Simulation summary

We ran HSE06+BSE on Al5BN6 (#157) (+3% uniaxial deformation along [0001], cell otherwise fixed) and found that its RI at 589 nm (incl. excitons) is 2.180.

When LiSc4Ir2 (R-3m) is calculated with WC, the N(E) within ~0.2 eV of E_F is 0.882 states/eV per atom.

We ran r2SCAN shifted to the HSE06 gap on Cs2CmF6 (#164) and found that its long-wavelength refractive index is 1.56, its electronic dielectric constant is 2.44, its real refractive index (589 nm) is 1.58, its optical birefringence (λ → ∞) is 0.033, its optical birefringence at 589 nm is 0.036 and its photon energy at which the direct absorption coefficient reaches 1 μm⁻¹ is 3.48 eV.

We ran r2SCAN+rVV10 on ZrSiO4 (110) (I41/amd) covered by NdMg2 (100) (Fd-3m) and found that its smallest cross-interface atomic separation is 2.00 Å and its interfacial dipole energy is -0.97 eV.

When LaHBrI (#186) is calculated with vdW-DF3-opt1, the lowest zone-centre optic mode frequency (negative when imaginary) is 18.09 cm^-1.

We ran DFT-r2SCAN on BiSc2MoO8 (Cmmm) and found that its modulus of rigidity (G) is 81.1 GPa, its tensile modulus is 210 GPa, its Poisson's ratio is 0.30, its crystal density is 5.82 g cm⁻³, its K is 168 GPa and its universal anisotropy index (5G_V/G_R + K_V/K_R − 6) is 1.7.

When intermetallic Ca2Ir2Al (#15) is calculated with DFT-r2SCAN, the elastic modulus c44 is 37.4 GPa, the elastic modulus c55 is 45.0 GPa, the elastic modulus c66 is 41.8 GPa, the elastic modulus c15 is -21.0 GPa, the elastic modulus c25 is -1.7 GPa and the elastic modulus c35 is -5.4 GPa.

We ran DFT-r2SCAN on intermetallic Sc2Cr2Co15 (#166) and found that its number of electrons in occupied 3d states per Sc atom is 1.9, its mean energy of the filled scandium 3d states measured from the Fermi level is -2.38 eV, its number of electrons in occupied 3d states per Cr atom is 5.1, its mean energy of the filled chromium 3d states measured from the Fermi level is -2.28 eV, its number of electrons in occupied 3d states per Co atom is 7.8 and its mean energy of the filled cobalt 3d states measured from the Fermi level is -2.88 eV.

We ran r2SCAN+rVV10 on non-crystalline Si42S58 (remark: a learned potential made the glass) and found that its harmonic lattice specific heat C_V at 500 K is 0.757 J/(g K) and its harmonic lattice specific heat C_V at 600 K is 0.775 J/(g K).

We ran DFT-r2SCAN on Rb3HTe2O8 (C2/m) and found that its hole effective mass along [010] is 9.7 m₀, its m_h* (13° from c) is 10 m₀ and its valence-band hole effective mass at an angle of 13° to the reciprocal axis a* is 30 m₀.

When the (0001) surface of Ti3VGa2N2 (P3m1) is calculated with the study of adsorption in HSE06 (starting from r2SCAN's structures), the HSE06 ΔE_ads(H) is -1.44 eV.

When MoP (10-10) (P-6m2) deposited on ZnSiN2 (010) (Pna21) is calculated with r2SCAN+rVV10 with HSE06 band edges (remark: this method failed a lab check: a barrier's change between two metals on one substrate), the n-SBH is 1.80 eV and the p-SBH is 3.08 eV.